Simulation summary

* Na2LiSb (P63/mmc): r2SCAN+D3(BJ) unit cell volume (Z = 2) 199.4 Å³
* Mg2Ag2In (R3m): PBEsol unit cell volume (hexagonal axes, 15 atoms) 283.4 Å³, volume per atom 18.89 Å³
* TiPd2Zn (I4/mmm): r2SCAN volume of the conventional unit cell (Z = 2) 116.4 Å³
* hexagonal U3O8: PBEsol volume of the conventional unit cell (11 atoms) 163.2 Å³, volume per atom 14.84 Å³
* monoclinic Fe3Co2NiB2 (P21, no. 4): PBE conventional cell volume (Z = 2) 153.8 Å³, volume per atom 9.610 Å³
* trigonal W3O (P-31c, no. 163): PBEsol unit cell volume (Z = 4) 214.5 Å³, volume per atom 13.40 Å³
* tetragonal Ta2Nb5 (I4/mmm, no. 139): rMS-RPBEl conventional cell volume (14 atoms) 249.8 Å³
* Fe4AsP (Pm): r2SCAN volume of the conventional unit cell 222.5 Å³, number of atoms in the cell 18, volume per atom 12.36 Å³
* U2Co2Ga (P4/mbm): LDA conventional cell volume 158.9 Å³, number of atoms in the cell 10
* rhombohedral TiF3 (R-3c, no. 167): rev-vdW-DF2 conventional cell volume (hexagonal axes) 362.9 Å³, number of atoms in the cell 24, volume per atom 15.12 Å³
* rhombohedral CrF3 (R-3c, no. 167): r2SCAN+rVV10 unit cell volume (hexagonal axes) 270.7 Å³, number of atoms in the cell 24
* tetragonal NaInGa2S4 (I4/m, no. 87): LDA unit cell volume (16 atoms) 354.6 Å³
* cubic BaSnO3: LAK cell volume (5 atoms) 72.32 Å³
* Ti4C2GeAl (P-6m2): BEEF-vdW unit cell volume 109.6 Å³, number of formula units Z 1
* NaCl-type NaI: PBEsol cell volume V (Z = 4) 263.1 Å³, volume per atom 32.89 Å³
* orthorhombic BiSbS2O2 (Cmcm, no. 63): LDA volume of the unit cell (24 atoms) 423.9 Å³, volume per atom 17.66 Å³